Simulation summary

## orthorhombic TiZrW<sub>2</sub>N<sub>4</sub> in #38
HSE06 results
formation energy from the elements: -1.02 eV per atom

## tetragonal ordered BeTe<sub>0.5</sub>S<sub>0.5</sub> in #122
Boltzmann equation in r2SCAN+rVV10 results
wave-like tunneling fraction of the lattice thermal conductivity at room temperature from the Boltzmann transport equation with r2SCAN: 0.42 %
ratio of κ<sub>L</sub> in the most conductive direction to that in the least conductive at room temperature (Boltzmann transport, r²SCAN): 1.11
lattice contribution to the thermal conductivity along the least conducting axis at room temperature, calculated by solving the BTE with the r²SCAN functional: 32.00 W/(m K)
r2SCAN Boltzmann-equation mean phonon linewidth relative to frequency at room temperature: 0.38 %
average lattice thermal conductivity at room temperature (r2SCAN+rVV10): 33.14 W/(m K)

## Cs2GeTe4 in Pnma
r2SCAN+rVV10 results
K/μ: 1.62
longitudinal speed of sound: 2.46 km s⁻¹
transverse elastic wave velocity v<sub>t</sub>: 1.43 km s⁻¹
Debye-averaged speed of sound: 1.59 km s⁻¹
Debye temperature: 139 K
minimum lattice thermal conductivity: 0.26 W/(m K)

## cubic LiTiPdGa in #216
PBEsol results
m<sub>h</sub>* (harmonic average over directions): 1.040 m_e
G<sub>Hill</sub>: 69.16 GPa
E<sub>VRH</sub>: 176.4 GPa
C11: 174.6 GPa
C12: 108.8 GPa

## monoclinic Ni<sub>2</sub>RhIr<sub>2</sub> in #12
r2SCAN results
closest Ir–Ir contact distance: 2.56 Å
Ni–Ir nearest-neighbor distance: 2.58 Å
Ni–Rh nearest-neighbor distance: 2.61 Å

## tetragonal Ca<sub>4</sub>Al<sub>6</sub>O<sub>12</sub>(SO<sub>4</sub>) in #82
r2SCAN results
Froehlich coupling parameter of the electron polaron: 3.42
polaron binding energy E<sub>pol</sub> (electron): 182 meV
electron effective mass including polaronic renormalisation: 1.1 m_e
average LO phonon energy: 51 meV

## chalcopyrite ZnGeSb2 in I-42d, (101) surface
r2SCAN+D4 results
specific surface energy: 0.71 J m-2

## HfN in P-62m, +3% biaxial strain in the (0001) plane, other dimensions held
PBEsol results
density of states within about 0.2 eV of the Fermi energy: 0.663 states/eV per atom
strain energy E<sub>s</sub>: 35.66 meV/atom
⟨σ<sub>∥</sub>⟩ (tension positive): 14.87 GPa

## CoGaRhS4 in P4122
r2SCAN results
EFG V<sub>zz</sub> (Co): -2.52 ×10²¹ V/m²
asymmetry parameter η of the Co EFG tensor: 0.42
magnitude of the Co quadrupole coupling constant: 25.6 MHz
maximum cobalt nuclear quadrupole resonance (NQR) frequency: 5.39 MHz
EFG V<sub>zz</sub> (Ga): -1.08 ×10²¹ V/m²
asymmetry parameter η of the Ga EFG tensor: 0.95

## Ti3TaIn2 in P4/mmm, at 5 GPa
r2SCAN results
cell volume per atom: 17.8 Å3/atom

## triclinic LiGeTe<sub>2</sub> in #2
r2SCAN+rVV10 results
K/μ: 1.60
longitudinal speed of sound: 2.88 km s⁻¹
transverse elastic wave velocity v<sub>t</sub>: 1.68 km s⁻¹
Debye-averaged speed of sound: 1.86 km s⁻¹
Debye temperature: 182 K
minimum lattice thermal conductivity: 0.37 W/(m K)

## hexagonal CaLaNi<sub>4</sub>Si<sub>2</sub> in #187
r2SCAN results
Si 3p electron count per atom (filled states): 3.3
DOS-weighted average of E − E<sub>F</sub> over occupied Si 3p states: -3.53 eV

## ilmenite-type ZnTiO<sub>3</sub>
a learned potential, on slabs that it relaxed and DFT didn't results
mean surface energy γ of the equilibrium morphology (slabs relaxed by ML force field, not by DFT): 1.18 J m-2
percentage area of the dominant form in the equilibrium habit, from slabs optimised with a machine-learned interatomic potential and not DFT: 30 %
Wulff shape flatness (MLIP-relaxed slabs, no DFT relaxation): 1.63
elongation of the Wulff construction from slabs optimized with a machine learning interatomic potential but not with DFT: 1
sphericity of the equilibrium crystal shape from slabs relaxed with a machine-learning potential rather than DFT: 0.92

## NiAs-type FeSb in P63/mmc
r2SCAN results
shear modulus: 50 GPa

## monoclinic Na<sub>3</sub>U<sub>2</sub>NpS<sub>6</sub> in #12
HSE06 results
calculated smallest direct gap: 0.53 eV

## Si, substitutional sulfur impurity complexed with a substitutional gold impurity (S<sub>Si</sub>–Au<sub>Si</sub>)
HSE06 results
pair binding energy for Fermi energy at the valence band edge (positive means attraction): 1.08 eV
pair binding energy for Fermi energy at mid-gap (positive means attraction): 1.85 eV
pair binding energy for Fermi energy at the conduction band edge (positive means attraction): 1.89 eV
pair binding energy for neutral defects (positive means attraction): 2.18 eV